Calculations on CaNiPb [P4/nmm] with WC yield a unit cell volume of 133.8 Å³ and a number of formula units Z of 2. Calculations on Ga5As4Sb [R-3m] with PET-OMAD-S (machine-learned potential) yield a unit cell volume (hexagonal axes) of 587.6 Å³, a number of formula units Z of 3 and a volume per atom of 19.59 Å³. With SevenNet-l3i5 (machine-learned potential), we obtain for ordered Mg0.5Zn0.5Se [R-3m] a unit cell volume (hexagonal axes, 12 atoms) of 242.5 Å³. Calculations on Zn2SiGeAs4 [Ama2] with r²SCAN yield a unit cell volume of 708.1 Å³ and a number of formula units Z of 4. Calculations on SrMgO2 [Pnma] with r²SCAN yield a unit cell volume (16 atoms) of 221.0 Å³. Calculations on MoRh8 [I4/mmm] with PBEsol yield a unit cell volume of 247.6 Å³ and a number of formula units Z of 2. Calculations on ScMg2Zn3 [P-3m1] with r²SCAN yield a unit cell volume of 209.5 Å³, a number of atoms in the cell of 12 and a volume per atom of 17.46 Å³. With PET-OMAD-S (machine-learned potential), we obtain for InGaAlAs3 [P1] a unit cell volume (24 atoms) of 587.9 Å³. Calculations on Nb2W4Mo [Fmm2] with PBE yield a unit cell volume (28 atoms) of 463.7 Å³. Calculations on La5RhGa2 [Pbam] with r2SCAN+rVV10 yield a unit cell volume of 464.5 Å³, a number of atoms in the cell of 16 and a volume per atom of 29.03 Å³. With PBE, we obtain for VTaC2 [P-6m2] a unit cell volume (Z = 1) of 48.26 Å³. Calculations on MgScAlO4 [R3m] with rigid-ion Morse (force field) yield a unit cell volume (hexagonal axes) of 225.9 Å³ and a number of formula units Z of 3. With LDA, we obtain for Ba5(BO3)3F [Pnma] a unit cell volume (72 atoms) of 1094 Å³. Calculations on InNb2O6 [P4_2/mnm] with r²SCAN yield a unit cell volume of 218.3 Å³, a number of formula units Z of 2 and a volume per atom of 12.13 Å³. With GFN1-xTB (tight binding), we obtain for ordered Sn0.25Si0.75 [R3m] a unit cell volume (hexagonal axes) of 584.9 Å³, a number of atoms in the cell of 24 and a volume per atom of 24.37 Å³. Calculations on C2Si [Imm2] with r²SCAN yield a unit cell volume of 105.1 Å³ and a number of atoms in the cell of 12. With SG4, we obtain for ordered Al0.5Ga0.5Pd [Cmcm] a unit cell volume (16 atoms) of 227.0 Å³. Calculations on Pt3AuZn2 [P4/mmm] with PBEsol yield a unit cell volume of 87.74 Å³ and a number of atoms in the cell of 6. With r²SCAN, we obtain for RhPtIn2 [P4/mmm] a unit cell volume of 68.28 Å³, a number of formula units Z of 1 and a volume per atom of 17.07 Å³. With r²SCAN, we obtain for RuCuGe2 [Pmn2_1] a unit cell volume (Z = 2) of 117.5 Å³. Calculations on TaIr3B2 [P6/mmm] with PBE yield a unit cell volume of 76.56 Å³, a number of atoms in the cell of 6 and a volume per atom of 12.76 Å³. With PBEsol, we obtain for Sc3SnO [P4/mbm] a unit cell volume (Z = 2) of 170.2 Å³ and a volume per atom of 17.02 Å³. Calculations on Si2B11O10S7 [P-3] with r²SCAN yield a unit cell volume of 826.2 Å³ and a number of formula units Z of 2. With HSEsol, we obtain for MgCd2Te3 [Cc] a unit cell volume (24 atoms) of 808.1 Å³.